Crystal & Symmetry & System & Theory & Result \\
\hline
LuAu4 & I4/m & - & PBEsol with spin–orbit coupling & plasma frequency 4.9 eV; ⟨v_F²⟩^(1/2) 0.78 ×10⁶ m/s; spin-summed density of states at the Fermi energy 0.27 per eV per atom; EPC constant λ 0.22; transport EPC parameter 0.22; phonon energy ħω where cumulative λtr(ω) reaches λtr/2 9.1 meV \\
Sr3Co(CN)3 & P6_3/m & - & r2SCAN meta-GGA & energy above the ground-state hull 0.0 meV/atom; energy of cohesion 5.47 eV/atom; mass per unit volume 3.78 g/cm³ \\
Y4Ag2GaAl & R-3m & (10-11) surface, terminated by a half-occupied layer of Al over Y & r2SCAN meta-GGA & mean in-plane tensile surface stress 0.9 N/m \\
Nb6Mo5Ge & Immm & - & r2SCAN meta-GGA & hyperbolic bandwidth 0.00 eV; mean imaginary part of the interband dielectric function from 800 to 2500 nm 59 \\